Simulation summary

When CuAu-ordered In0.5Ga0.5Sb is calculated with PBEsol, the cell volume V is 126.2 Å³ and the number of atoms in the cell is 4.
We ran PET-OMAD-S+D3(BJ) (machine-learned potential) on tetragonal Hg2SiS4 (I-42m) and found that its cell volume V (Z = 2) is 319.0 Å³.
When orthorhombic TaNb3As2Sb2 (Pmm2) is calculated with PBEsol, the cell volume V is 151.8 Å³ and the number of formula units Z is 1.
We ran PBEsol on WTeCrMoO12 (P4) and found that its cell volume V is 201.4 Å³ and its number of atoms in the cell is 16.
We ran r2SCAN on monoclinic K2MnCr2S6 (C2/m) and found that its cell volume V is 474.5 Å³ and its number of formula units Z is 2.
When tetragonal Eu4Bi2O (I4/mmm) is calculated with r2SCAN+rVV10, the cell volume V (Z = 2) is 405.2 Å³.
When tetragonal LiYF4 is calculated with revPBE+D3, the cell volume V is 293.5 Å³ and the number of formula units Z is 4.
When orthorhombic Sr2Zr2O3Se3 (Pmmm) is calculated with SevenNet-0 (machine-learned potential), the cell volume V is 217.9 Å³, the number of atoms in the cell is 10 and the volume per atom is 21.79 Å³.
When tetragonal FeRuCu2O8 (I-4) is calculated with r2SCAN, the cell volume V (24 atoms) is 278.6 Å³ and the volume per atom is 11.61 Å³.
When triclinic C12H19Cl2N3OPd (P-1) is calculated with r2SCAN+rVV10, the cell volume V (76 atoms) is 744.8 Å³.
When AuAlS2 (R3m) is calculated with PET-OMat-S (machine-learned potential), the cell volume V (hexagonal axes) is 285.8 Å³ and the number of formula units Z is 3.
When orthorhombic CsRb2KH4 (Cmmm) is calculated with rev-vdW-DF2, the cell volume V is 404.7 Å³, the number of formula units Z is 2 and the volume per atom is 25.29 Å³.
We ran r2SCAN on HfZr5In3N3 (Cm) and found that its cell volume V (24 atoms) is 417.0 Å³.
We ran r2SCAN on monoclinic Sr4Co3O10 (P21/c) and found that its cell volume V (34 atoms) is 416.2 Å³.
We ran SevenNet-l3i5 (machine-learned potential) on hexagonal GdFe5 (P6/mmm) and found that its cell volume V is 87.30 Å³ and its number of atoms in the cell is 6.
When monoclinic RhAl (P2/m) is calculated with N12, the cell volume V (Z = 3) is 82.42 Å³.